formula; space group; theory; remark; result
Pd2Ge; P63/mmc; DFT-PBE; -; unit cell volume (6 atoms) 92.02 Å³
LaMnAu2; P4/mmm; DFT-PBEsol; -; "unit cell volume 80.06 Å³; number of atoms in the cell 4"
Mn3P2; C2/m; DFT-r2SCAN; -; "unit cell volume 271.4 Å³; number of atoms in the cell 20"
TiCu2Zn; F-43m; DFT-PBEsol; -; "unit cell volume (16 atoms) 205.8 Å³; volume per atom 12.86 Å³"
AgGaGeSe4; I-4; ωB97X; -; "unit cell volume (Z = 2) 367.5 Å³; volume per atom 26.25 Å³"
SrAgAl5Ga; P4mm; HSE12s; -; "unit cell volume 163.8 Å³; number of atoms in the cell 8; volume per atom 20.47 Å³"
NaNi4P2; P42/mnm; DFT-r2SCAN; -; "unit cell volume 171.6 Å³; number of atoms in the cell 14; volume per atom 12.26 Å³"
Rb2Mo3Se7; P321; DFT-r2SCAN; -; unit cell volume (Z = 1) 338.0 Å³
BaAg2TlSe4; I-42m; MS0; -; "unit cell volume 445.3 Å³; number of atoms in the cell 16"
W2Mo2S7Se; Pm; PBE+D3(BJ); -; "unit cell volume 211.9 Å³; number of formula units Z 1; volume per atom 17.66 Å³"
LaRu3Si2; P6/mmm; r2SCAN+SOC; doubtful: it relaxed to a cell whose proportions differ from the given one's by over 8%; unit cell volume (6 atoms) 100.0 Å³
CdNiCrO4; Imma; r2SCAN+U; -; "unit cell volume (Z = 4) 316.1 Å³; volume per atom 11.29 Å³"